First-principles data

Compound & Space group & Functional & Minimum iridium–aluminum bond distance d_min [Å] & Minimum barium–iridium bond distance d_min [Å] \\
\hline
Ba2Ir2Al3 & C2/m & r2SCAN meta-GGA & 2.54 & 3.17 \\